Computed values

We ran r2SCAN+rVV10 on AgCl4F (C2/c) and found that its distance to the convex hull is 138 meV atom⁻¹, its cohesive energy of the solid is 2.00 eV atom⁻¹ and its calculated density is 3.01 g/cm³.

When LiInP2O7 (P2_1) is calculated with r2SCAN meta-GGA, the elastic stiffness C44 is 49.0 GPa, the elastic stiffness C55 is 35.0 GPa, the elastic stiffness C66 is 55.4 GPa, the elastic stiffness C15 is -25.6 GPa, the elastic stiffness C25 is -23.4 GPa and the elastic stiffness C35 is -20.7 GPa.

When ordered Mg0.5Hg0.25Zn0.25Te0.5S0.5 (Fmm2) is calculated with DFT (PBEsol), the S-wave velocity of the polycrystalline material is 1.839 km/s and the Debye temperature (elastic) is 205.4 K.

When NiPd7Cu2Ag2 (P1) is calculated with EAM (force field), the S-wave velocity of the polycrystalline material is 1.985 km/s and the Debye temperature (elastic) is 274.1 K.

We ran HSE06+BSE on wolframite-type ScTaO4 and found that its lowest direct exciton binding energy is 0.689 eV, its lowest optically allowed excitonic transition energy is 5.216 eV and its real part of the complex refractive index at 589 nm with excitonic effects is 2.277.

When TlBiVBr6 (P-31c) is calculated with HSE06 hybrid DFT, the computed bandgap energy is 3.0 eV.

When Co hopping between interstitial positions in ZrSiO4 (I4_1/amd) (zircon-type, q = +3) is calculated with r2SCAN meta-GGA (remark: At the highest saddle the closed shell isn't the lowest electronic state; If the spin changes on the way, to 4 unpaired electrons, the barrier in r2SCAN could be as low as 1.07 eV; If the spin changes on the way, to 4 unpaired electrons, the barrier in HSE06 could be as low as 0.86 eV; If the spin changes on the way, to 2 unpaired electrons, the barrier in r2SCAN in the smaller cell could be as low as 1.23 eV), the migration energy barrier along the [0 0 1] direction is 1.95 eV and the upper-bound estimate of the three-dimensional migration energy barrier is 3.92 eV.

We ran r2SCAN meta-GGA on ZrRhIrCu (Pmmm) and found that its V/N is 15 A^3/atom.

We ran r2SCAN+U on Rb2NaCeF6 (I4/m) and found that its Na–F nearest-neighbor distance is 2.28 angstrom, its Ce–F nearest-neighbor distance is 2.29 angstrom and its Rb–F nearest-neighbor distance is 2.89 angstrom.

When Sr2TiIrO6 (Fm-3m) is calculated with r2SCAN meta-GGA, the Ti local moment is -0.05 Bohr magnetons, the Ir local moment is 0.44 Bohr magnetons and the O local moment is 0.07 Bohr magnetons.

When CaLaFe2O6 (P2_1/m) is calculated with r2SCAN+U, the mean net atomic charge of Ca from Bader analysis is 1.62 e, the mean net atomic charge of La from Bader analysis is 2.16 e, the mean net atomic charge of Fe from Bader analysis is 1.93 e and the mean net atomic charge of O from Bader analysis is -1.27 e.

When the (100) surface plane of BaPdP (I4_1md) (4.4 Å thick layer) is calculated with HSE06 hybrid DFT (remark: doubtful), the density of states within about 0.2 eV of the Fermi energy is 0.411 states/eV per atom.

When amorphous Si76Ta19Ti5 oxide is calculated with r2SCAN meta-GGA (remark: a learned potential made the glass), the formation energy E_f is -2.929 eV atom⁻¹.

When ZrNbSiC (P63mc) is calculated with HSEsol+SOC, the V/N is 14 A^3/atom.

We ran r2SCAN meta-GGA on SrZrN2 (R-3m) and found that its linear pressure coefficient of E_g is -8.2 meV/GPa, its computed band gap volume deformation potential is 1.34 eV, its computed hydrostatic deformation potential of the lowest direct gap (dE/d ln V) is 1.89 eV and its bulk modulus B is 162 GPa.

When YMgIr4 (F-43m) is calculated with r2SCAN meta-GGA (remark: metallic, and in good metals electrons carry most of the heat), the Pugh ratio (K/G) is 3.71, the speed of longitudinal sound waves is 4.49 km/s, the S-wave velocity V_S is 2.00 km/s, the average elastic wave velocity v_m is 2.26 km/s, the θ_D is 261 K and the κ_ph,min is 0.71 W m⁻¹ K⁻¹.

When Ba4Ag3Ga (Pmm2) is calculated with r2SCAN meta-GGA, the shear modulus is 9.5 GPa, the E-modulus is 25.1 GPa, the ν is 0.32, the calculated density is 5.41 g/cm³, the bulk modulus B is 22.8 GPa and the universal anisotropy is 0.44.

We ran CAM-B3LYP on CsRb3AuICl2 (Pm) and found that its computed bandgap energy is 6.2 eV.

We ran r2SCAN+U+rVV10 on FeGa2Cl6 (C2/c) and found that its electric field gradient V_zz at Fe is 13.4 ×10²¹ V/m², its iron electric field gradient (EFG) asymmetry parameter is 0.27, its electric field gradient V_zz at Ga is -11.2 ×10²¹ V/m², its gallium electric field gradient (EFG) asymmetry parameter is 0.62, its Ga quadrupolar coupling magnitude is 46.4 MHz and its highest Ga NQR frequency is 24.7 MHz.

We ran r2SCAN+D3(BJ) on Hf2SnPtSe8 (P2/m) (-2.4% strain applied along the [100] axis) and found that its min. optical phonon freq. at Γ (imag. as negative) is -61.93 cm^-1.

We ran r2SCAN meta-GGA on LaMnNiSi2 (I-4m2) and found that its L* is 75, its CIE 1976 a* coordinate is -1, its b* (CIELAB color) is 1 and its CIELAB chroma C* is 2.

When FeBrO2 (P2/c) is calculated with r2SCAN+U (remark: has imaginary modes; may be too low, without LO-TO splitting), the frequency of the highest phonon mode is 576 cm^-1.

When Cs2MnSe2 (Ibam) (at T = 300 K) is calculated with r2SCAN+rVV10, the median phonon group velocity (heat-carrying modes, κ_max direction) is 1.2 km/s and the median τ_ph (heat carriers, highest-κ direction) is 5.2 ps.

When ordered In0.4Al0.6As0.6Sb0.4 (Imm2) is calculated with DFT (PBEsol), the min. optical phonon freq. at Γ (imag. as negative) is 34.52 cm^-1, the lattice thermal conductivity at room temperature, averaged over x, y and z is 9.115 W m⁻¹ K⁻¹ and the isotropic average of the lattice thermal conductivity tensor at room temperature in the absence of isotopic disorder is 9.162 W m⁻¹ K⁻¹.